| formula | symmetry | functional | result |
|---|---|---|---|
| rhombohedral CdHgTe2 | R3m | DFT (r2SCAN) | cell volume V (hexagonal axes) 424.5 Å³; number of formula units Z 3 |
| Cs4CuAg3Po4 | I-42m | DFT (r2SCAN) | unit-cell volume 903.3 Å³; number of atoms in the cell 24 |
| orthorhombic La3LuS4 | Cmmm | DFT (r2SCAN) | volume of the conventional unit cell 383.4 Å³; number of formula units Z 2; volume per atom 23.96 Å³ |
| Nd2NiGa12 | P4/nbm | DFT (PBE) | unit cell volume (30 atoms) 572.1 Å³; volume per atom 19.07 Å³ |